Task: estimate the r2SCAN meta-GGA result for Co2SbAs (Pmmn).
Answer: computed energy gap 0.00 eV

Task: estimate the PBEsol+SOC result for RbHS (P21/m).
Answer: computed minimum direct energy gap 2.976 eV

Task: estimate the r2SCAN+rVV10 result for I-42d CdGeAs2(110) on I-42d CdSiAs2(110) (remark: not checked against measurements).
Answer: barrier height for holes going from CdGeAs$_{2}$ to CdSiAs$_{2}$ 0.23 eV and barrier height for electrons going from CdSiAs$_{2}$ to CdGeAs$_{2}$ -0.76 eV

Task: estimate the r2SCAN meta-GGA result for monoclinic AuNa$_{4}$Br$_{2}$Cl (P2/m).
Answer: V/N 25.4 Å³ per atom

Task: estimate the r2SCAN shifted to the HSE06 gap result for orthorhombic K$_{2}$HoWO$_{8}$P (Ibca).
Answer: long-wavelength limit of the optical refractive index n$_{∞}$ 1.70, optical permittivity ε$_{opt}$ 2.87, n at 589 nm 1.72, birefringence in the long-wavelength limit 0.031, birefringence value (Δn) at λ = 589 nm 0.033 and Abbe's number 51

Q: What does r2SCAN meta-GGA give for monoclinic Ta$_{5}$ScC$_{6}$ (C2/m)?
A: The computed electronic band gap E$_{g}$ with SOC included is 0.00 eV.

Q: What does r2SCAN+rVV10 give for a film of Cu(001) on Sn-ended Zr$_{2}$SnC(0001)?
A: The work of separation W$_{sep}$ is 2.64 J/m2, the min(W$_{sep}$, 2γ_metal) is 2.64 J/m2, the θ$_{c}$ is 72.2 deg and the interfacial separation is 2.20 Å.

Q: What does r2SCAN+rVV10 give for triclinic SeF (P1) (remark: without LO-TO splitting)?
A: The highest-frequency Γ mode without LO–TO splitting is 668 1/cm.

Q: What does HSE06 hybrid DFT give for monoclinic NiFeAs$_{6}$ (C2/m)?
A: The computed energy gap is 0.00 eV.

Task: estimate the r2SCAN+rVV10 result for monoclinic CuTlSbBr$_{6}$ (C2).
Answer: m$_{e}$* 14.00 m_0

Q: What does r2SCAN meta-GGA give for CaMgSi2O6 (C2/c)?
A: The hole band mass in a direction inclined at 16° to [001] is 4.0 m_0, the hole eff. mass (16° from bc-plane normal) is 9.6 m_0 and the b-axis hole effective mass is 11 m_0.

Task: estimate the TASK result for monoclinic Sc$_{3}$LaAs$_{4}$S$_{4}$ (Pm).
Answer: directionally averaged hole effective mass (harmonic mean) 0.442 m_0